Simulation summary

## rhombohedral potassium praseodymium zirconium sulfide K3Pr3ZrS8 (space group #166)
r²SCAN+rVV10 results
unit cell volume (hexagonal axes, 45 atoms): 1288 Å³
volume per atom: 28.63 Å³

## tetragonal Ta-Pd-Rh-Pt compound Ta6PdRhPt4 (space group #139)
DFT (r2SCAN) results
unit cell volume: 384.4 Å³
number of formula units Z: 2
volume per atom: 16.02 Å³

## rhombohedral Mg-Rh-In compound Mg2RhIn3 (space group #166)
hybrid DFT (HSE06) results
unit cell volume (hexagonal axes): 380.2 Å³
number of atoms in the cell: 18

## orthorhombic ordered Mg0.75Zn0.25O (space group #51)
hybrid DFT (HSE06) results
unit cell volume: 150.6 Å³
number of atoms in the cell: 16

## Pb4MgSe3Te2 (space group R3m)
PET-OMAD-S (machine-learned potential) results
unit cell volume (hexagonal axes, 30 atoms): 859.8 Å³

## orthorhombic ZrSeF2 (space group #62)
r²SCAN+rVV10 results
unit cell volume: 284.3 Å³
number of formula units Z: 4
volume per atom: 17.77 Å³

## Cd2ZnNAs (space group P21/m)
PET-MAD-S 1.6 (machine-learned potential) results
unit cell volume (10 atoms): 177.4 Å³

## triclinic OsCsO3F3 (space group #2)
r²SCAN+rVV10 results
unit cell volume (Z = 2): 267.0 Å³

## monoclinic titanium vanadium oxide TiV3O9 (space group #14)
r²SCAN+U results
unit cell volume: 672.4 Å³
number of formula units Z: 4

## tetragonal yttrium scandium arsenide YScAs2 (space group #123)
DFT (r2SCAN) results
unit cell volume (Z = 1): 91.00 Å³

## tetragonal MnCuSbO6 (space group #102)
r²SCAN+U results
unit cell volume: 183.4 Å³
number of formula units Z: 2

## cubic zinc niobium sulfide ZnNb4S8 (space group #216)
r²SCAN+rVV10 results
unit cell volume: 996.8 Å³
number of formula units Z: 4
volume per atom: 19.17 Å³

## monoclinic cesium gallium telluride CsGaTe2 (space group #5)
SOGGA results
unit cell volume: 718.3 Å³
number of atoms in the cell: 16
volume per atom: 44.89 Å³

## orthorhombic rubidium scandium phosphide Rb3ScP2 (space group #72)
DFT (r2SCAN) results
unit cell volume (Z = 4): 837.6 Å³
volume per atom: 34.90 Å³

## Co3Sn2Ge2 (space group Immm)
DFT (r2SCAN) results
unit cell volume: 215.0 Å³
number of atoms in the cell: 14

## tetragonal CuK4TlO2S (space group #123)
DFT (r2SCAN) results
unit cell volume (Z = 1): 241.8 Å³
volume per atom: 26.87 Å³

## NiAlCr4S8 (space group F-43m)
DFT (r2SCAN) results
unit cell volume: 966.6 Å³
number of formula units Z: 4

## Cr5O12Cl3 (space group R3)
r²SCAN+rVV10 results
unit cell volume (hexagonal axes): 1004 Å³
number of formula units Z: 3

## tetragonal yttrium scandium gallium nitride YSc2GaN (space group #123)
r²SCAN+rVV10 results
unit cell volume (Z = 1): 90.91 Å³
volume per atom: 18.18 Å³

## orthorhombic magnesium cadmium telluride MgCd2Te3 (space group #44)
DFT-PBEsol results
unit cell volume: 407.2 Å³
number of atoms in the cell: 12
volume per atom: 33.93 Å³

## orthorhombic Cu2GeO3 (space group #36)
DFT (r2SCAN) results
unit cell volume (Z = 4): 303.4 Å³
volume per atom: 12.64 Å³

## rhombohedral W-Al-Ni compound W4AlNi (space group #166)
DFT-PBEsol results
unit cell volume (hexagonal axes, Z = 3): 301.5 Å³

## tetragonal Cd3BN3 (space group #123)
DFT-PBEsol results
unit cell volume (Z = 1): 92.22 Å³

## monoclinic Ag2Sb2Se5S (space group #8)
DFT (r2SCAN) results
unit cell volume: 545.5 Å³
number of formula units Z: 2